AlTi4N3 MAX phase by GGA-PBEsol → volume of the unit cell (16 atoms) 176.8 Å³
MgNiO3 in Pnma by GGA-PBEsol → volume of the unit cell (Z = 4) 175.9 Å³, volume per atom 8.794 Å³